{"compound": "VGa₁₂Al₆", "space_group": "R3̄, No. 148", "method": "r2SCAN", "unscreened free-electron (Drude) plasma energy [eV]": 4.70, "lowest bulk plasmon energy [eV]": 14.48, "−Re(ε)/Im(ε) at a wavelength of 633 nm": 0.48, "solar absorptance of an opaque sample [%]": 25, "visible light transmittance of a 10 nm film [%]": 10, "bandwidth of hyperbolic dispersion [eV]": 0.00}
{"compound": "FeCoPt₂Ni₂", "space_group": "P6̄m2, No. 187", "system": "at 2 GPa", "method": "PBEsol", "lattice parameter along the a axis [Å]": 4.045, "c lattice constant [Å]": 5.178, "mass density [g/cm³]": 14.08, "mean nearest-neighbour distance [Å]": 2.416, "min. Ni–1NN distance [Å]": 2.336, "distance from nickel to the furthest atom in its first coordination sphere [Å]": 2.673}
{"compound": "Zn₀.₆₂₅Cd₀.₃₇₅Se/MgS₀.₈₇₅Te₀.₁₂₅ on a (001) Zn₀.₇₅Cd₀.₂₅Se substrate", "method": "HSE06 with spin–orbit coupling", "CBO (second layer − the first layer) [eV]": 0.918, "VBO (first layer − the second layer) [eV]": 0.706, "calculated bandgap of the first layer [eV]": 1.84, "calculated bandgap of the second layer [eV]": 3.47}
{"compound": "C18H22Cl4N6O4Pt", "space_group": "P-1", "method": "r²SCAN+rVV10", "nitrogen 2p occupation number per atom": 3.2, "nitrogen 2p band centre (filled states only, valence band top at zero) [eV]": -5.79, "hydrogen 1s occupation number per atom": 0.7, "hydrogen 1s band centre (filled states only, valence band top at zero) [eV]": -5.47, "chlorine 3p occupation number per atom": 5.4, "chlorine 3p band centre (filled states only, valence band top at zero) [eV]": -1.82}
{"compound": "Pt₂Ag₂Zn", "space_group": "I4/mmm, No. 139", "method": "LDA", "average volume per atom [Å³ per atom]": 14.8}
{"compound": "Y₃BiS₆", "space_group": "P2₁/m, No. 11", "method": "derived from HSE06, and from the study of self-trapping (r²SCAN, with the carrier's self-interaction removed), with any spin-orbit correction", "calculated separation of the self-trapped hole level from the CBM (any SOC correction included in the gap) [eV]": 1.13}
{"compound": "Ir₄In₃Sn₃", "space_group": "P2/m, No. 10", "method": "SCAN", "calculated energy band gap [eV]": 0.00}
{"compound": "Ti₂PdP₂", "space_group": "P6₃/mmc, No. 194", "method": "r2SCAN", "unscreened free-electron (Drude) plasma energy [eV]": 2.38, "lowest bulk plasmon energy [eV]": 18.79, "solar absorptance of an opaque sample [%]": 45, "visible light transmittance of a 10 nm film [%]": 27, "bandwidth of hyperbolic dispersion [eV]": 0.00, "avg. Im ε_inter for λ from 800 to 2500 nm": 38}
{"compound": "sigma-phase Ta₂Al", "system": "absolute temperature 600 K", "method": "r2SCAN", "phonon frequency below which 50% of the heat is carried for a grain size of 100 nm [cm-1]": 80, "phonon frequency below which 90% of the heat is carried for a grain size of 100 nm [cm-1]": 161}
{"compound": "Zr2TaMo3", "space_group": "R-3m", "method": "r2SCAN", "ε_2 at 0.5 eV excluding the intraband (Drude) term": 72, "ε_2 at 0.75 eV excluding the intraband (Drude) term": 45, "ε_2 at 1 eV excluding the intraband (Drude) term": 39, "ε_2 at 1.25 eV excluding the intraband (Drude) term": 39, "ε_2 at 1.5 eV excluding the intraband (Drude) term": 42, "ε_2 at 2 eV excluding the intraband (Drude) term": 38}
{"compound": "Cr3PdB3", "space_group": "Cmcm", "method": "r2SCAN", "intraband plasma frequency [eV]": 2.83, "Fermi-surface rms average of v_F [×10⁵ m/s]": 3.01, "ρ_0λ product [×10⁻¹⁶ Ω m²]": 19.1, "minimum unscreened plasma frequency [eV]": 1.41, "ω_p,max [eV]": 4.16, "ρλ product along the best axis [×10⁻¹⁶ Ω m²]": 9.20}
{"compound": "Sc₄Te₅Se", "space_group": "C2/m, No. 12", "method": "r²SCAN+rVV10", "V_zz at the Se nucleus [×10²¹ V/m²]": -3.46, "Se-site field-gradient asymmetry parameter": 0.02}
{"compound": "AgBiO₂", "space_group": "P6₃/mmc, No. 194", "method": "r2SCAN", "stiffness coefficient c11 [GPa]": 127, "stiffness coefficient c12 [GPa]": 62.7, "stiffness coefficient c13 [GPa]": 86.7, "stiffness coefficient c33 [GPa]": 203, "stiffness coefficient c44 [GPa]": 6.8}
{"compound": "t-HfO₂", "system": "under +1.8% shear between [001] and [110]", "method": "PET-MAD-S 1.6 (machine-learned potential)", "lowest zone-center optical phonon frequency (negative if imaginary) [cm-1]": 56.27}
{"compound": "Pb2CdSnS4", "space_group": "P2/m", "method": "MACE-MPA-0 (machine-learned potential)", "B_0 [GPa]": 53}
{"compound": "Sn₂Pb₃Se₂Te₃", "space_group": "R3m, No. 160", "system": "-1.6% [11̄00] uniaxial strain", "method": "PBEsol0", "calculated min. direct gap [eV]": 0.930}
{"compound": "Zn₂Sn₂As₃N", "space_group": "C2, No. 5", "method": "r2SCAN", "PDOS(E_F) of zinc 3d orbitals per eV per atom of Zn": 0.00, "PDOS(E_F) of tin 5s orbitals per eV per atom of Sn": 0.00, "PDOS(E_F) of tin 5p orbitals per eV per atom of Sn": 0.00, "PDOS(E_F) of arsenic 4s orbitals per eV per atom of As": 0.00, "PDOS(E_F) of arsenic 4p orbitals per eV per atom of As": 0.004, "PDOS(E_F) of nitrogen 2p orbitals per eV per atom of N": 0.002}
{"compound": "Ti₄SnC₃", "space_group": "P6₃/mmc, No. 194", "method": "r2SCAN", "(ρλ)_max (worst transport axis) [×10⁻¹⁶ Ω m²]": 21.3}
{"compound": "α-WB", "space_group": "I41/amd", "system": "dilute La solute on W's site", "method": "r2SCAN", "remark": "with a chemical potential of -0.41 eV for the replaced atom", "dissolution energy from the elemental solute [eV]": 4.89}
{"compound": "Zn₂HfSnO₆", "space_group": "R3, No. 146", "method": "HSE06", "effective mass of electrons [m_0]": 0.32}
{"compound": "Sr₄Cu₂Al₃", "space_group": "C2/m, No. 12", "method": "r2SCAN", "average atomic basin volume of strontium from Bader analysis [Å^3]": 27.8, "average atomic basin volume of copper from Bader analysis [Å^3]": 28.1, "average atomic basin volume of aluminum from Bader analysis [Å^3]": 29.0}
{"compound": "Nb2B3", "space_group": "Cmcm", "method": "r2SCAN", "ρ(300 K) [micro-ohm cm]": 12.0}
{"compound": "RuPt", "space_group": "R-3m", "system": "(0001) surface", "method": "r2SCAN", "surface formation energy [J/m2]": 1.27}
{"compound": "C₂H₆N₄O₄PRb(110)", "space_group": "Fdd2, No. 43", "system": "H termination above O (out of O₂H₂), N, C (out of CH), H, H (out of CH), H, ON, OH₂ (out of O₂H₂), 2 N and O, from the bulk band edges", "method": "HSE06", "VBM depth below vacuum [eV]": 7.56}
{"compound": "SrCa₂P₂", "space_group": "P3̄m1, No. 164", "system": "Pᵢ, in the growth regime where the defect forms most readily", "method": "r²SCAN+rVV10 with HSE06 band edges", "remark": "further charges may be stable", "defect formation energy at the valence band maximum (q = -3) [eV]": 7.36}
{"compound": "stannite Cu₂CdSnTe₄", "system": "Te 3d5/2 level", "method": "HSE06", "VBM-referenced binding energy (BE) [eV]": 569.55}
{"compound": "Mn₃Ga₂Al₂", "system": "(100)-oriented slab, thickness: approx. 8 Å, indexing: ordered cell, substitution: Tl for outermost Al", "method": "LDA", "N(E) within ~0.2 eV of E_F [states/eV per atom]": 0.665, "spin polarization P close to the Fermi level [%]": -29.67, "largest single-site spin moment (m_max) [μB]": 3.496}
{"compound": "Mg₄Zr", "space_group": "I4/mmm, No. 139", "method": "r2SCAN", "closest Mg–Mg contact distance [Å]": 3.12, "NN Mg–Zr separation [Å]": 3.16}
{"compound": "YAl", "space_group": "Cmcm, No. 63", "method": "r2SCAN", "(ρλ)_max (worst transport axis) [×10⁻¹⁶ Ω m²]": 28.2, "transport spin polarization [%]": 36}
{"compound": "MgTiTeO6", "space_group": "P312", "method": "r²SCAN+D3(BJ)", "lowest zone-center optical phonon frequency (negative if imaginary) [cm-1]": 89.47, "relative permittivity ε_r (electronic contribution, averaged over directions)": 4.206, "directionally averaged long-wavelength refractive index": 2.051, "Δn (n_e − n_o)": -0.365}
{"compound": "Co3MnO8", "space_group": "P63mc", "method": "r²SCAN+U", "average atomic basin volume of cobalt from Bader analysis [Å^3]": 6.6, "average atomic basin volume of manganese from Bader analysis [Å^3]": 6.8, "average atomic basin volume of oxygen from Bader analysis [Å^3]": 11.0}
{"compound": "La0.5Bi0.5Al0.75Sc0.25O3/NaTa0.75Nb0.25O3 on NaTa0.75Nb0.25O3(001)", "method": "a dielectric-dependent hybrid with spin–orbit coupling", "VBO (first layer − the second layer) [eV]": 0.451, "calculated bandgap of the first layer [eV]": 4.163, "calculated bandgap of the second layer [eV]": 4.138}